Calculated properties

1. As1 Cd4 P2 Rb1 (R$\bar{3}$m): r²SCANh conventional cell volume (hexagonal axes, Z = 3) 622.6 Å³
2. Mn2Ni3Ga (P-3m1): DFT-r2SCAN unit-cell volume 73.02 Å³, number of atoms in the cell 6
3. PH4F (F-43m): r²SCAN+rVV10 unit-cell volume 222.2 Å³, number of atoms in the cell 24, volume per atom 9.260 Å³
4. CaAu4Ag2 (I4/mmm): DFT-r2SCAN volume of the unit cell 274.0 Å³, number of formula units Z 2, volume per atom 19.57 Å³
5. Ca4LaO(BO3)3 (Cm): r²SCAN+rVV10 cell volume V 460.1 Å³, number of atoms in the cell 36
6. Cr1 O6 Sc2 W1 (R32): DFT-r2SCAN volume of the unit cell (hexagonal axes, 60 atoms) 669.0 Å³
7. Pd15CuBeBi7 (P1): DFT-r2SCAN cell volume (24 atoms) 435.8 Å³
8. Ga1 Ge1 Ir2 Sr2 (P4mm): vdW-DF-cx cell volume 134.9 Å³, number of atoms in the cell 6, volume per atom 22.49 Å³
9. Br2 H2 Si1 (C2/c): PBEsol+D3(BJ) (remark: doubtful: it relaxed to a cell whose proportions differ from the given one's by over 8%) conventional cell volume 763.3 Å³, number of formula units Z 8
10. δ-SrSiO$_3$: DFT-r2SCAN cell volume V 425.1 Å³, number of formula units Z 6
11. As2 Li4 Zn1 (R$\bar{3}$m): DFT-PBEsol unit cell volume (hexagonal axes) 407.9 Å³, number of atoms in the cell 21
12. L12 CoPt$_3$: RPBE unit-cell volume (4 atoms) 59.88 Å³, volume per atom 14.97 Å³